| formula | symmetry | theory | formation energy [eV per atom] |
|---|---|---|---|
| NpAm4O10 | I4/mmm | r2SCAN | -3.2 |